First-principles data

At the r²SCAN level, tetragonal FeLaSi [P4/nmm] shows a unit cell volume (6 atoms) of 120.6 Å³.
At the r²SCAN level, monoclinic NbTi [P2<sub>1</sub>/m] shows a unit cell volume of 211.4 Å³ and a number of formula units Z of 6.
According to MACE-MPA-0 (machine-learned potential), monoclinic ordered Al<sub>0.5</sub>Ga<sub>1.5</sub>O<sub>3</sub> [Cm] has a volume of the unit cell (20 atoms) of 210.8 Å³.
At the r2SCAN+rVV10 level, tetragonal SnNi<sub>2</sub>La<sub>2</sub> [P4/mbm] shows a unit cell volume of 220.8 Å³ and a number of atoms in the cell of 10.
At the PBEsol level, InAg7O4 [P2/m] shows a volume of the conventional unit cell (12 atoms) of 211.8 Å³.
At the r²SCAN level, rhombohedral ordered Zr<sub>0.5</sub>Ti<sub>0.5</sub>C [R-3m] shows a conventional cell volume (hexagonal axes) of 139.4 Å³ and a number of atoms in the cell of 12.
At the PBE level, ScAlN2 [P-4m2] shows a conventional cell volume (4 atoms) of 50.34 Å³.
At the r²SCAN level, Co21Al2B6 [Fm-3m] shows a unit cell volume of 1121 Å³ and a number of formula units Z of 4.
According to r²SCAN, ZnCN2 [C2/c] has a volume of the conventional unit cell of 202.6 Å³, a number of atoms in the cell of 16 and a volume per atom of 12.66 Å³.
According to PBEsol, Cu3As [P6322] has a volume of the conventional unit cell of 116.8 Å³ and a number of atoms in the cell of 8.
According to r²SCAN, trigonal KCsTeF<sub>6</sub> [P312] has a unit cell volume of 212.9 Å³ and a number of formula units Z of 1.
At the r²SCAN level, orthorhombic AlCr<sub>3</sub>B<sub>4</sub> [Pmmm] shows a unit cell volume of 69.84 Å³ and a number of formula units Z of 1.
According to r²SCAN, tetragonal NiMoV<sub>2</sub> [P4/mmm] has a unit cell volume of 53.00 Å³ and a number of atoms in the cell of 4.
At the PBEsol level, cubic CoFeTaSi [F-43m] shows a unit cell volume of 195.5 Å³ and a number of atoms in the cell of 16.
At the SevenNet-l3i5 (machine-learned potential) level, monoclinic Al<sub>4</sub>PdCu<sub>3</sub>Zr<sub>4</sub> [P2/m] shows a conventional cell volume of 200.5 Å³ and a number of formula units Z of 1.
According to HSE06, cubic PtFr<sub>2</sub>F<sub>6</sub> [Fm-3m] has a volume of the conventional unit cell (36 atoms) of 812.0 Å³ and a volume per atom of 22.56 Å³.